Computed values

Q: What does r2SCAN give for tetragonal WNb2B2 (P4/mbm, tetragonal)?
A: The Vzz(Nb) is -3.83 ×10²¹ V/m², the EFG asymmetry parameter η at the Nb site is 0.62, the magnitude of the Nb quadrupole coupling constant is 29.6 MHz, the position of the highest-frequency peak in the niobium NQR spectrum is 4.78 MHz, the Vzz(W) is 4.13 ×10²¹ V/m² and the EFG asymmetry parameter η at the W site is 0.00.

Task: estimate the PBEsol result for tetragonal Rh8Fe2ScZrMg4 (I4/mmm, tetragonal).
Answer: DOS within ~0.4 eV of EF 0.468 states/eV per atom, DOS spin polarization near EF 9.92 % and maximum spin magnetic moment on a single atom 3.120 μ_B

Task: estimate the PET-OMat-S (machine-learned potential) result for a substitutional Sn impurity at the Bi site in rhombohedral Al2BiLaO6 (R32, rhombohedral) (substituted fraction x = 1/4).
Answer: substitution energy E_sub 0.55 eV

Q: What does r2SCAN give for tetragonal Ga2Y5Ge (I4/mcm, tetragonal)?
A: The elastic stiffness constant C11 is 124 GPa, the elastic stiffness constant C12 is 25.5 GPa, the elastic stiffness constant C13 is 52.3 GPa, the elastic stiffness constant C33 is 75.4 GPa, the elastic stiffness constant C44 is 47.2 GPa and the elastic stiffness constant C66 is 33.5 GPa.

Task: estimate the r2SCAN result for orthorhombic indium monosulfide (Pnnm, orthorhombic).
Answer: frequency of the most intense Raman mode 146 cm^-1, percentage contribution of the strongest mode to the total integrated Raman intensity 59, scattering efficiency of the strongest Raman-active phonon 8900 ×10⁻⁹ per cm per sr, sum of the scattering efficiencies of all Raman lines 15000 ×10⁻⁹ per cm per sr and average electronic permittivity εel 7.85

Q: What does r2SCAN shifted to the HSE06 gap give for CaZrWO6 (P-31c)?
A: The ordinary refractive index at 589 nm is 2.15 and the refractive index along the c axis at 589 nm is 1.99.

Task: estimate the r2SCAN result for rhombohedral Li3BO (R-3m, rhombohedral).
Answer: crystallographic density Dx 1.77 g/cc, formation energy with respect to competing phases 32 meV per atom, cohesive energy of the solid 4.01 eV atom⁻¹ and density of states at the Fermi level 0.05 per eV per atom

Q: What does r2SCAN give for SrAlB3O7 (Cmme) (at 300 K)?
A: The size of cubic forces relative to harmonic forces in per cent for classical thermal motion is 10, the percent of heat-carrying phonon scattering due to four-phonon processes is 5 and the Wigner coherence term as a percentage of total κL is 5.

Q: What does r2SCAN+rVV10 give for cubic Ga6CdAs4Se4 (F-43m, cubic)?
A: The crystallographic density Dx is 5.22 g/cc, the formation energy with respect to competing phases is 91 meV per atom and the cohesive energy of the solid is 3.32 eV atom⁻¹.

Q: What does r2SCAN give for monoclinic Hf5ScC6 (C2/m, monoclinic)?
A: The Im ε_inter at ħω = 0.5 eV is 37, the Im ε_inter at ħω = 0.75 eV is 33, the Im ε_inter at ħω = 1 eV is 28, the Im ε_inter at ħω = 1.25 eV is 23, the Im ε_inter at ħω = 1.5 eV is 16 and the Im ε_inter at ħω = 2 eV is 12.

Q: What does r2SCAN+rVV10 give for a (001)-oriented surface of orthorhombic cesium tellurate (Pnma, orthorhombic)?
A: The surface IP is 5.82 eV.

Q: What does r2SCAN+rVV10 give for rhombohedral UScBa3S6 (R-3c, rhombohedral)?
A: The S 3p PDOS per atom integrated over occupied states is 5.0 and the occupied S 3p band center relative to the valence band maximum is -3.58 eV.

Q: What does r2SCAN give for orthorhombic GaZn3Zr3 (Imm2, orthorhombic)?
A: The zirconium 4d density of states at the Fermi energy per eV per zirconium atom is 1.18, the zinc 3d density of states at the Fermi energy per eV per zinc atom is 0.022, the gallium 4s density of states at the Fermi energy per eV per gallium atom is 0.013 and the gallium 4p density of states at the Fermi energy per eV per gallium atom is 0.20.

Q: What does PBEsol give for MgCrBr6 (R-3)?
A: The cell volume per atom is 24.8 A^3/atom.

Q: What does r2SCAN give for monoclinic NbSrSi2O7 (C2, monoclinic)?
A: The elastic stiffness constant C11 is 303 GPa, the elastic stiffness constant C12 is 93.5 GPa, the elastic stiffness constant C13 is 105 GPa, the elastic stiffness constant C22 is 180 GPa, the elastic stiffness constant C23 is 127 GPa and the elastic stiffness constant C33 is 202 GPa.

Q: What does r2SCAN+rVV10 give for monoclinic PbCaI4 (C2/m, monoclinic)?
A: The energy above the ground-state hull is 1 meV per atom, the cohesive energy of the solid is 3.15 eV atom⁻¹, the crystallographic density Dx is 5.05 g/cc and the formation energy with SOC is -1.236 eV atom⁻¹.

Q: What does r2SCAN and r2SCAN+rVV10 give for rhombohedral In4CdP4S (R3m, rhombohedral)?
A: The no is 2.975 and the refractive index nc (E ∥ c) is 2.931.

Q: What does r2SCAN+U give for orthorhombic TiNiFrOF5 (Imma, orthorhombic)?
A: The mean Bader charge on francium atoms is 0.96 e, the mean Bader charge on nickel atoms is 1.52 e, the mean Bader charge on titanium atoms is 2.50 e, the mean Bader charge on oxygen atoms is -1.16 e and the mean Bader charge on fluorine atoms is -0.76 e.

Task: estimate the BEEF-vdW result for monoclinic Hg3STeSe (Cc, monoclinic).
Answer: cell volume per atom 32.5 A^3/atom

Q: What does HSE06 give for stannite InZn2CuS4?
A: The lattice thermal conductivity along the a axis at room temperature from the Boltzmann transport equation with HSE06 is 13.38 W/(m K), the BTE-calculated LTC along the b axis at room temperature using HSE06 is 13.38 W/(m K), the BTE-predicted c-direction phonon thermal conductivity κph at room temperature in HSE06 is 13.64 W/(m K), the κ-weighted median phonon MFP (HSE06, BTE, 300 K) is 267.7 nm, the orientation-averaged phonon thermal conductivity at room temperature excluding phonon-isotope scattering (BTE with the HSE06 hybrid functional) is 13.62 W/(m K) and the fractional four-phonon scattering rate Γ4/Γ_tot of heat-carrying phonons at room temperature from the HSE06 Boltzmann transport equation (BTE) is 16.6 %.

Task: estimate the DD-r2SCANH with spin-orbit coupling result for polar orthorhombic zirconium dioxide.
Answer: minimum direct energy gap less the fundamental gap with the dielectric-dependent hybrid DD-r²SCANH 0.15 eV

Q: What does rVV10 give for monoclinic Ge2STeSe2 (Cm, monoclinic)?
A: The crystallographic density Dx is 4.210 g/cc, the average nearest-neighbor distance ⟨dNN⟩ is 2.397 angstrom, the lattice parameter a is 11.12 angstrom, the b-axis length is 6.250 angstrom, the lattice constant c is 6.179 angstrom and the lattice parameter β (conventional cell) is 121.8 °.

Task: estimate the r2SCAN+rVV10 result for cubic Bi2Sr6NS (Fm-3m, cubic).
Answer: unscreened Drude plasma energy 2.75 eV, lowest plasmon excitation energy 5.36 eV, total solar absorptance of an opaque surface 68 %, visible transmittance T_vis at a film thickness of 10 nm 63 % and mean ε2 over 800–2500 nm (interband only, no Drude term) 4.8

Task: estimate the HSE06 result for Se 3d5/2 in monoclinic CdCu2GeSe2S2 (C2, monoclinic).
Answer: BE relative to the VBM 53.25 eV